Benchmark for cubic Na2S

Heat capacity at 300 K
- calculated, PBEsol: 72.63 J/(K mol Na2S)
- calculated, r2SCAN, quasi-harmonic to first order, at constant pressure: 72.6 J/(K mol Na2S)
- calculated, PET-OMAD-S (machine-learned potential): 73.98 J/(K mol Na2S)
- calculated, PBE: 73.05 J/(K mol Na2S)
- calculated, LDA: 72.03 J/(K mol Na2S)
- experiment: 82.8 J/(mol K) (heat capacity, 298 K)
- experiment: 79 J/(mol K) (heat capacity, 298 K)
- experiment: 79.45 J/(mol K) (heat capacity, 298 K)
- experiment: 82.89 J/(mol K) (heat capacity)

Bulk modulus
- calculated, PBE0: 30.1 GPa
- calculated, r2SCAN0: 31.5 GPa
- calculated, MS2: 30.5 GPa
- calculated, revPBE: 25.3 GPa
- calculated, PBEsol: 29.59 GPa
- calculated, PBE: 28.02 GPa
- calculated, revPBE+D3: 31.7 GPa
- calculated, revTPSS: 27.9 GPa
- calculated, PET-OMAD, Reuss's bound at 300 K, on a structure that the potential relaxed and DFT didn't: 26.7 GPa
- calculated, PET-OMAD-S (machine-learned potential): 28.21 GPa
- calculated, vdW-DF3-opt2: 30.2 GPa
- calculated, r2SCAN: 30.9 GPa
- calculated, HSE06: 30.2 GPa
- calculated, BLYP: 26.5 GPa
- experiment: 49.4 GPa (antifluorite, isothermal, literature value used as model input)

C44
- calculated, r2SCAN: 19.3 GPa
- calculated, PBE: 17.34 GPa
- calculated, PBE0: 18.6 GPa
- calculated, PBEsol: 17.66 GPa
- calculated, r2SCAN+D4: 19.7 GPa
- calculated, r2SCAN0: 19.6 GPa
- calculated, vdW-DF3-opt2: 18.4 GPa
- calculated, BLYP: 17.2 GPa
- calculated, LDA: 19.9 GPa
- calculated, PBE+D3: 19.1 GPa
- calculated, HSE06: 18.6 GPa
- calculated, BEEF-vdW: 19.3 GPa
- calculated, PET-OMat-S+D3(BJ) (machine-learned potential): 17.51 GPa
- calculated, LAK: 22.6 GPa
- experiment: 21.3 GPa (antifluorite)